Calculated properties

formula  space group  system  functional  remark  result  measured
AgOsF6  R-3  -  DFT (r2SCAN)  -  effective mass of holes in the a–b plane 4.9 mₑ; hole effective mass along [001] 3.5 mₑ  -
alpha-Y2Si2O7  P-1  +0.5% uniaxial strain along [001]  DFT (PBEsol)  -  static dielectric constant ε0 13.8  -
ScRhF6  R-3  Zn on Sc's site, in the growth that favours it most  r²SCAN with HSE06 band edges  further charges may be stable  formation energy at the VBM for charge state +1 0.24 eV; formation energy at the VBM for charge state 0 -0.05 eV; formation energy at the VBM for charge state -1 1.69 eV  -
Sn3Sb8  R-3m  -  r²SCAN+rVV10  -  hyperbolic spectral bandwidth Δ(ħω) 0.00 eV; average interband contribution to Im(ε) in the 800–2500 nm range 115  -
KAgO  I4/mmm  hole self-trapping  DFT (r2SCAN)  no self-trapped carrier was found  E_trap 0.00 eV  -
InGaB2As4  Cm  -  PET-MAD-S 1.6 (machine-learned potential)  without LO-TO splitting  highest optical phonon frequency at Γ 607 cm^-1  -
ScTaV2O6  R3  -  r²SCAN+U  -  modulus of rigidity (G) 75.8 GPa; elastic modulus (E) 199 GPa; Poisson coefficient 0.31; density 6.24 g/cc; bulk modulus of elasticity 179 GPa; universal anisotropic index 0.13  -
Tl3V2Br9  P63/mmc  -  r²SCAN+U+rVV10  -  volume 29.5 Å^3/atom  -
wolframite-type magnesium molybdate  -  C substituting for O (C_O), site 4g at 0.28 0.39 0.06, in the growth that favours it most  r²SCAN with HSE06 band edges  further charges may be stable  formation energy at the VBM for charge state +4 -5.51 eV; formation energy at the VBM for charge state +3 -3.42 eV; formation energy at the VBM for charge state +2 -0.62 eV; formation energy at the VBM for charge state +1 2.19 eV; formation energy at the VBM for charge state 0 5.46 eV  -
AgAuTe  C2/m  -  r²SCAN+rVV10  -  abs. cross section per particle volume (small sphere in water, 400–700 nm) 8.9 μm²/μm³; abs. cross section per particle volume (small sphere in water, 700–1350 nm) 1.8 μm²/μm³  -
AgAu4Sn  C2/m  119Sn Mössbauer parameters  DFT (r2SCAN)  -  Sn isomer shift δ (vs. CaSnO3 or SnO2) 2.23 mm/s; electric quadrupole splitting at the tin nucleus 0.22 mm/s; EFG tensor eigenvalue Vzz for Sn -2.70 ×10²¹ V/m²; asymmetry parameter of the electric field gradient at Sn 0.13  -
beta-silicon nitride  -  -  CAM-B3LYP  -  theoretical electronic band gap 9.17 eV  Si3N4 (amorphous): band gap = 5.0 eV (approximate value)
Rb2Cd(SeO3)2  R-3m  missing O atom (v_O)  DD-RSH-CAM  -  trap level Et − Ev (−2/−1) 6.21 eV; trap depth Ec − Et (−2/−1) 1.30 eV  -
FeSi4As4  P1  missing Fe atom (v_Fe)  r²SCAN with HSE06 band edges  -  zero-phonon line for hole capture in charge state -1 1.30 eV; reorganization energy for hole capture by the q = -1 defect 0.14 eV; mean energy of the phonons coupled to hole capture by a centre of charge -1 27 meV; Huang–Rhys factor S (lower bound, hole capture, q = -1) 5.0; classical barrier ΔEb for non-radiative hole capture in the -1 charge state 2.48 eV; peak emission energy Eem for hole capture at charge -1 (if radiative) 1.16 eV  -
cubic RhSi(100) on a tetragonal Zr3GeO8(101) substrate  -  -  r²SCAN+rVV10  -  minimum interfacial distance 1.72 angstrom; interface dipole 1.23 eV  -
KCr2Cl6  P-31m  -  r²SCAN+U+rVV10  -  DOS effective mass md* of the conduction band 11 mₑ; conduction band effective density of states Nc at 300 K 8.7e+20 per cm³; E(next same-spin CB) − E(lowest CB) 0.47 eV; energy separation to the opposite-spin conduction band minimum 2.16 eV; hole mass 17 mₑ; hole DOS mass mdh 14 mₑ  -